Calculated properties

Mg2Ga2Te5 (space group No. 164) | optB86b-vdW | atomic volume 30.0 A^3/atom